orthorhombic Mg₂GaSbN₄ (space group Pmn2₁, orthorhombic), at 600 kelvin by DFT-r2SCAN => frequency at which the normalised accumulated lattice thermal conductivity reaches 50% 77 cm-1, frequency at which the normalised accumulated lattice thermal conductivity reaches 90% 212 cm-1